At the r2SCAN meta-GGA level, AlZrSc (space group #194) shows a magnetic moment per atom of 0.00 Bohr magnetons per atom.
According to r2SCAN meta-GGA, Mn2ThGe2 (space group #139) has a magnetic moment per atom of 0.00 Bohr magnetons per atom.